DFT results

| Formula | Symmetry | Functional | Remark | Extinction coefficient at 589 nm |
|---|---|---|---|---|
| GaIn5P3Sb3 | Pmm2, orthorhombic | TASK | doubtful | 0.468 |